## WFeNdNaO6 in P21, #4
r2SCAN+U results
elastic constant (C44): 48.8 GPa
elastic constant (C55): 54.0 GPa
elastic constant (C66): 62.3 GPa
elastic constant (C15): 15.7 GPa
elastic constant (C25): -0.8 GPa
elastic constant (C35): 8.5 GPa

## CrB-type yttrium monosilicide in Cmcm, #63, [100] axis strained by +1.6%, remaining dimensions unchanged
DFT-r2SCAN results
lowest optical phonon at the zone centre (negative if imaginary): 147.5 cm⁻¹